DFT results

[r2SCAN with HSE06 band edges] Al₄SiC₄ [P6₃mc, No. 186], native carbon interstitial, Δμ at the growth limit of lowest defect ΔHf (remark: further charges may be stable): formation energy ΔEf with the Fermi level at the center of the bandgap = 3.53 eV
[r2SCAN+rVV10 with HSE06 band edges] Ba4SeS3 [Cmmm], interstitial Se, in the growth that favours it most: formation energy ΔEf with the Fermi level at the center of the bandgap = 1.66 eV
[r2SCAN with HSE06 band edges] Ca₃Cu₂Zn₂As₄ [P-3m1, No. 164], calcium vacancy, 2c site at fractional coordinates (0, 0, 0.27), growth optimized for forming this defect: formation energy ΔEf with the Fermi level at the center of the bandgap = -0.22 eV
[r2SCAN+rVV10 with HSE06 band edges] GeSe2 [Fdd2], V on Ge's site, site 16b at 0.12 0.14 -0.02, in the growth that favours it most: formation energy ΔEf with the Fermi level at the center of the bandgap = 0.99 eV
[r2SCAN with HSE06 band edges] Sr2ScSbO6 [P21/c], Sc vacancy, in the growth that favours it most: formation energy ΔEf with the Fermi level at the center of the bandgap = 0.72 eV
[r2SCAN+rVV10 with HSE06 band edges] CsKZrS3 [C2/c], Ba on K's site, in the growth that favours it most (remark: further charges may be stable): formation energy ΔEf with the Fermi level at the center of the bandgap = -0.11 eV
[r2SCAN with HSE06 band edges] K₃P₆N₁₁ [P4₁32, No. 213], potassium vacancy, Wyckoff position 4a at (0.38, 0.38, 0.38), chemical potentials set by the host's decomposition phases (remark: further charges may be stable): formation energy ΔEf with the Fermi level at the center of the bandgap = 1.05 eV
[r2SCAN with HSE06 band edges] HfTi₃O₈ [P-1, No. 2], hydrogen interstitial, Δμ at the growth limit of lowest defect ΔHf: formation energy ΔEf with the Fermi level at the center of the bandgap = 0.25 eV
[r2SCAN+rVV10 with HSE06 band edges] Ag₂SnSe₂S [Cmc2₁, No. 36], hydrogen interstitial, Δμ at the growth limit of lowest defect ΔHf: formation energy ΔEf with the Fermi level at the center of the bandgap = 1.08 eV
[r2SCAN with HSE06 band edges] TiSi2O6 [C2/c], interstitial Ti, in the growth that favours it most (remark: further charges may be stable): formation energy ΔEf with the Fermi level at the center of the bandgap = -1.85 eV
[r2SCAN+rVV10 with HSE06 band edges] MgCd₄Se₅ [I-4, No. 82], cadmium-on-magnesium antisite, Δμ at the growth limit of lowest defect ΔHf: formation energy ΔEf with the Fermi level at the center of the bandgap = -0.01 eV
[r2SCAN+rVV10 with HSE06 band edges] Mg₄Se₃S [Pmn2₁, No. 31], aluminum substituting for magnesium, 2a (0, 0.83, 0.48), allowed μi giving the lowest defect ΔHf (remark: further charges may be stable): formation energy ΔEf with the Fermi level at the center of the bandgap = -0.42 eV
[r2SCAN with HSE06 band edges] ZnBe3Te4 [P-43m], N on Te's site, in the growth that favours it most: formation energy ΔEf with the Fermi level at the center of the bandgap = 1.98 eV
[r2SCAN+rVV10 with HSE06 band edges] ScI₃ [R-3, No. 148], copper interstitial, Δμ at the growth limit of lowest defect ΔHf (remark: further charges may be stable): formation energy ΔEf with the Fermi level at the center of the bandgap = 0.95 eV
[r2SCAN+rVV10 with HSE06 band edges] K3OI [Pm-3m], interstitial O, in the growth that favours it most (remark: further charges may be stable): formation energy ΔEf with the Fermi level at the center of the bandgap = 0.71 eV
[r2SCAN with HSE06 band edges] rutile TiO₂, silicon substituting for titanium, Δμ at the growth limit of lowest defect ΔHf: formation energy ΔEf with the Fermi level at the center of the bandgap = 0.96 eV
[r2SCAN with HSE06 band edges] Sn(SO₃)₂ [P2₁/c, No. 14], oxygen vacancy, Wyck. 4e, frac. coords 0.27 0.16 0.21, defect's lowest-energy growth limit: formation energy ΔEf with the Fermi level at the center of the bandgap = 1.58 eV
[r2SCAN with HSE06 band edges] BaAl₄O₇ [Pnma, No. 62], fluorine substituting for oxygen, 4c site at fractional coordinates (0.34, 0.25, 0.71), growth optimized for forming this defect (remark: further charges may be stable): formation energy ΔEf with the Fermi level at the center of the bandgap = -0.64 eV
[r2SCAN with HSE06 band edges] LaVO4 [P21/c], interstitial O, in the growth that favours it most: formation energy ΔEf with the Fermi level at the center of the bandgap = 2.26 eV
[r2SCAN+rVV10 with HSE06 band edges] Ba₂MgAs₂ [Cmc2₁, No. 36], carbon substituting for arsenic, 4a (0, 0.17, 0.71), allowed μi giving the lowest defect ΔHf: formation energy ΔEf with the Fermi level at the center of the bandgap = 2.36 eV
[r2SCAN+rVV10 with HSE06 band edges] CdIn₄As₄S [R3m, No. 160], tin substituting for indium, 3a (0, 0, 0.6), allowed μi giving the lowest defect ΔHf (remark: Its formation energy is below zero at every Fermi level, so either the crystal takes up this defect in bulk, or a competing phase that would limit it isn't listed): formation energy ΔEf with the Fermi level at the center of the bandgap = -0.43 eV
[r2SCAN with HSE06 band edges] ScVO4 [Cmcm], interstitial O, in the growth that favours it most: formation energy ΔEf with the Fermi level at the center of the bandgap = 2.77 eV
[r2SCAN with HSE06 band edges] Pb2ZrTiO6 [P4mm], O vacancy, site 1b at 0.5 0.5 0.41, in the growth that favours it most (remark: further charges may be stable): formation energy ΔEf with the Fermi level at the center of the bandgap = 0.05 eV
[r2SCAN+rVV10 with HSE06 band edges] BaTe [P63/mmc], interstitial Li, in the growth that favours it most: formation energy ΔEf with the Fermi level at the center of the bandgap = 0.19 eV